* Ni3Te2 in #63: PET-OMat-S (machine-learned potential) volume of the unit cell (20 atoms) 331.8 Å³
* Y3Pt4Ge4 in #71: DFT-r2SCAN volume of the conventional unit cell (Z = 2) 409.0 Å³, volume per atom 18.59 Å³
* HfTiZnGa in #119: PET-MAD-S 1.6 (machine-learned potential) volume of the unit cell (8 atoms) 132.4 Å³
* HfV3Nb2N6 in #156: DFT-PBEsol unit-cell volume (12 atoms) 115.6 Å³
* LiAuH2 in #166: mBEEF unit cell volume (hexagonal axes, Z = 3) 127.3 Å³, volume per atom 10.61 Å³
* V2IrRh5 in #139: PET-OMAD-S (machine-learned potential) volume of the conventional unit cell 212.5 Å³, number of formula units Z 2, volume per atom 13.28 Å³
* YTiHfIr2 in #119: DFT-r2SCAN unit-cell volume 204.6 Å³, number of atoms in the cell 10
* Ti3Te4 in #166: rVV10 unit cell volume (hexagonal axes, Z = 3) 557.1 Å³
* MgGaAs in C2: DFT-PBEsol unit cell volume 266.8 Å³, number of formula units Z 4
* NaAg3Ge2O6 in #1: DFT-r2SCAN conventional cell volume (Z = 1) 173.8 Å³
* Ru2Cu in I4/mmm: vdW-DF-C09 cell volume V (Z = 2) 77.91 Å³
* Li3BrI2 in #44: PET-MAD-S 1.6 (machine-learned potential) unit cell volume (12 atoms) 358.0 Å³, volume per atom 29.83 Å³
* Ba3Se2Te in #164: TM unit cell volume 228.4 Å³, number of formula units Z 1
* PAs3Te6 in P21/m: DFT-r2SCAN cell volume V 624.7 Å³, number of formula units Z 2
* Cr2AsBr2I in Pmm2: DFT (LDA) unit cell volume 142.3 Å³, number of atoms in the cell 6
* RbBF4 in #63: DFT-r2SCAN unit cell volume 432.2 Å³, number of atoms in the cell 24